[r²SCAN] PtRhSnO6 (platinum rhodium tin oxide) (P42nm): mean Bader basin volume V_Bader of Pt = 12.3 Å³, mean Bader basin volume V_Bader of Rh = 11.1 Å³, mean Bader basin volume V_Bader of Sn = 9.8 Å³, mean Bader basin volume V_Bader of O = 11.2 Å³
[r²SCAN] Sc2Ni2Ga intermetallic (Cmmm): CIE 1976 lightness = 78, a* (CIELAB colour) = 2, colour coordinate b* = 4, CIELAB chroma C* = 4
[r2SCAN shifted to the HSE06 gap] Pb3Zr2TiO9 (Cm): index of refraction at 20° to the a-axis for a wavelength of 589 nm = 2.35, 589 nm refractive index for polarization 20° off the c-axis = 2.42, refractive index at 589 nm for light polarized along b = 2.44
[r²SCAN] PdPtAl2 intermetallic (P21): plasma energy = 3.30 eV, √⟨v_F²⟩ = 5.46 ×10⁵ m/s, ρλ = 26.3 ×10⁻¹⁶ Ω m², minimum plasma energy ħω_p = 3.09 eV, highest plasma frequency ωp in any direction = 3.51 eV, resistivity–mean free path product along the best axis = 23.5 ×10⁻¹⁶ Ω m²
[r2SCAN+U with the gap of HSE06, with independent particles] pseudobrookite-type cobalt dititanate: film extinction coefficient at 365 nm = 0.01, film refractive index at 365 nm = 2.55
[r2SCAN+rVV10] Ba3Cu2Sb4 (barium copper antimonide) (C2/m): electric field gradient Vzz at Cu = -4.89 ×10²¹ V/m², ηQ(Cu) = 0.71, magnitude of the Cu quadrupole coupling constant = 26.0 MHz, highest Cu NQR frequency = 14.0 MHz
[r2SCAN+rVV10 with HSE06 band edges] CsTmZnTe3 (cesium thulium zinc telluride) (Cmcm), Cs vacancy (V_Cs), under the most favorable growth conditions for the defect: E_f(q = 0, EF = E_VBM) = 1.03 eV, E_f(q = -1, EF = E_VBM) = 1.07 eV
[r²SCAN] Ag6ZnGa8 (R-3): elastic modulus c15 = 2.5 GPa